CaO (calcium oxide) / r2SCAN / net magnetization: 0.00 μB/atom
PdCuZn (space group Cmcm, no. 63) / r2SCAN / crystallographic density D$_x$: 9.88 g/cm3 / cohesion energy: 3.49 eV per atom / DOS at E$_F$: 0.255 per eV per atom